First-principles data

Compound	Symmetry	Functional	Conventional cell volume [Å³]	Number of atoms in the cell
CaGe2In2	P-3m1, No. 164	DFT (r2SCAN)	125.3	5